First-principles data

At the DFT (r2SCAN) level, rhombohedral RaGe$_{7}$P$_{12}$ [R$\bar{3}$] shows a calculated smallest valence-to-conduction band separation at the same k-point of 1.40 eV and a calculated band gap in the presence of spin-orbit coupling of 1.30 eV.

At the r2SCAN+rVV10 level, SrPd2In [P63/mmc] shows a G of 27 GPa and a Young's modulus E of 69 GPa.

According to r2SCAN shifted to the HSE06 gap, trigonal Fr$_{3}$KTe$_{2}$O$_{8}$ [P$\bar{3}$m1] has a direct optical absorption onset E$_{onset}$ at 1 μm⁻¹ of 5.10 eV, a calculated absorption onset relative to the band gap of 0.42 eV, a direct optical absorption onset E$_{onset}$ at 10 μm⁻¹ of 5.46 eV, a coefficient of direct absorption for 589 nm light of 0.00 per μm and a maximum theoretical PV efficiency for a 0.5-micrometer-thick absorber (direct absorption only) of 0.0 %.

At the DFT (r2SCAN) level, tetragonal SrNiIrP$_{2}$ [I$\bar{4}$m2] shows a R at λ = 450 nm of 32 %, a R at λ = 550 nm of 34 %, a R at λ = 633 nm of 49 % and a R at λ = 650 nm of 51 %.

According to DFT (r2SCAN), tetragonal CdGa$_{2}$GeAs$_{4}$ [I$\bar{4}$2m] has a bulk elastic modulus of 67 GPa.

According to Boltzmann equation in PET-MAD, on a structure that the potential relaxed and DFT didn't, orthorhombic HgAl$_{2}$SiAs$_{4}$ [Pmn2$_{1}$] (temperature: 300, grain: 50) has a κ$_{l}$,avg (grain size 50 nm, 300 K, MLIP-BTE) of 2.67 W/(m·K).

At the PET-OMat-S (machine-learned potential) level, monoclinic PbHg$_{4}$S$_{3}$Se$_{2}$ [C2/m] shows a G$_{VRH}$ of 8.91 GPa, a VRH-averaged elastic modulus E of 25.21 GPa, a VRH Poisson's ratio of 0.415, a polycrystalline longitudinal elastic wave velocity v$_{l}$ of 2.648 km s⁻¹, a v$_{t}$ (polycrystal) of 1.007 km s⁻¹ and a Debye temperature from elastic constants of 118.1 K.

According to DFT (r2SCAN), cubic YSc$_{3}$O$_{6}$ [Ia$\bar{3}$] has a mass-specific heat capacity at 300 K of 0.612 J/g·K.

According to r2SCAN+U, tetragonal MnGa$_{2}$O$_{4}$ [I$\bar{4}$] has a mean Mn spin moment together with the spin it induces in its surroundings of 5 Bohr magnetons.

At the GAM level, Ta3Ga2B2 [Immm] (remark: doubtful: the cell and its end members may not have kept one structure) shows a mixing energy relative to Ta$_{3}$B$_{4}$ and Ta$_{3}$Ga$_{4}$ in the Immm structure of 372.8 meV/atom.

At the DFT (r2SCAN) level, hexagonal K$_{2}$CeSi$_{3}$O$_{9}$ [P6$_{3}$/m] shows a number of electrons in occupied 3p states per Si atom of 0.9, a normalized first moment of the occupied Si 3p projected density of states about the VBM of -3.88 eV, a number of electrons in occupied 2p states per O atom of 5.1 and a normalized first moment of the occupied O 2p projected density of states about the VBM of -2.10 eV.

According to r2SCAN+rVV10, rhombohedral CrHf$_{3}$Te$_{8}$ [R$\bar{3}$m] has a magnetic moment per atom of 0.00 μ_B/atom.

According to HSE06 + SOC, conduction-band electrons in monoclinic AgIrS$_{2}$ [P2$_{1}$/m] has a Seebeck coefficient at 600 K and a carrier concentration of 1e+18 cm⁻³ of -622 μV/K, a Seebeck coefficient at 600 K and a carrier concentration of 1e+19 cm⁻³ of -424 μV/K, a Seebeck coefficient at 600 K and a carrier concentration of 1e+20 cm⁻³ of -233 μV/K and a Seebeck coefficient at 600 K and a carrier concentration of 1e+21 cm⁻³ of -87 μV/K.

At the DFT (r2SCAN) level, trigonal LaMgNi$_{2}$Zn$_{2}$ [P$\bar{3}$m1] shows a mean atoms-in-molecules (AIM) basin volume for La of 23.5 Å3, a mean atoms-in-molecules (AIM) basin volume for Mg of 5.7 Å3, a mean atoms-in-molecules (AIM) basin volume for Ni of 19.9 Å3 and a mean atoms-in-molecules (AIM) basin volume for Zn of 18.4 Å3.

At the DFT (r2SCAN) level, orthorhombic ScMgAg$_{4}$ [Cmmm] shows a real relative permittivity (n² − k²) at 633 nm of -2.3 and an imaginary part of the relative permittivity at 633 nm of 14.

According to DFT (r2SCAN), cubic MgRhPdAl [F$\bar{4}$3m] has a perceptual lightness L* of 76, an a* of 4, a b* coordinate in CIELAB colour space of 6 and a CIELAB chroma C* of 7.